{"formula": "Ga2AlB2P5", "sg": "R3m", "xc": "SCAN+rVV10", "electron effective mass [electron masses]": 0.41}
{"formula": "Zn3Mn9O16", "sg": "P-4m2, No. 115", "xc": "r2SCAN+U", "electron effective mass [electron masses]": 1.40}
{"formula": "Fe6O7F5", "sg": "P1, No. 1", "xc": "r2SCAN+U", "electron effective mass [electron masses]": 1.80}
{"formula": "K4VP2S9", "sg": "Pna21", "xc": "r2SCAN+rVV10", "electron effective mass [electron masses]": 16.00}